Computed values

Crystal, Symmetry, Functional, Energy above the ground-state hull [meV per atom], E_coh [eV/atom], Density ρ [g/cm3], Formation energy with SOC [eV/atom]
Na3SbF6, "P21/c, no. 14", r2SCAN, 91, 3.82, 3.56, -2.713